DFT results

DyZn5 (space group P6/mmm); r2SCAN meta-GGA; single-crystal elastic constant C11 153 GPa; single-crystal elastic constant C12 61.7 GPa; single-crystal elastic constant C13 55.0 GPa; single-crystal elastic constant C33 191 GPa; single-crystal elastic constant C44 67.3 GPa